First-principles data

* Li₄VO₄F (P2₁), carriers: both: HSE06 hybrid DFT me* (HSE06, lightest direction) 10.48 m0, assured electron density-of-states effective mass (HSE06) 11.93 m0, electron complexity factor (HSE06) 1.8, assured electron Fermi-surface complexity factor Nv*K* at the HSE06 level 1.8, minimum same-k energy spacing from the lowest conduction band to the next near the conduction band minimum in HSE06 0.00 eV, minimum direct CB1–CB2 splitting near the CBM (HSE06, up to 5 eV) 0.00 eV